Calculated properties

KMnFeAs₂ [Cmme] | GGA-PBEsol (remark: another spin order may be lower) | total magnetic moment per formula unit: 2.71 μB
HfAl₄C₄ [P3̄m1] | DFT-LDA | net moment: 0.00 μB/formula unit
GeSi₂O₆ [C2/c] | r²SCAN | net magnetic moment: 0.00 μB per formula unit
YSi2 [P6/mmm] | r²SCAN | magnetic moment: 0.00 μB per formula unit
Bi2IrVTe6 [P21] | r2SCAN+rVV10 | total magnetic moment per formula unit: 0.00 Bohr magnetons
RbNiWCl₆ [Pmma] | r2SCAN+U+rVV10 | net magnetic moment: 5.00 μB/formula unit
Nb₄RuP [I422] | r²SCAN | magnetic moment: 0.00 μB per formula unit
Sn₂GeO₄ [I4/mcm] | r2SCAN+rVV10 | total spin moment per formula unit: 0.00 μB
Mn6C2O [P-421m] | HSE (remark: another spin order may be lower) | magnetic moment per formula unit: 20.98 μB
NbCo₃P₂ [Pmmn] | GGA-PBEsol (remark: the magnetic order is undecided) | M_tot: 1.06 μB per formula unit
LaMgSb [I4/mmm] | r²SCAN | total spin moment: 0.00 μB/formula unit
NiFe₂ [P3̄m1] | RPBE | M_tot: 5.76 μB per formula unit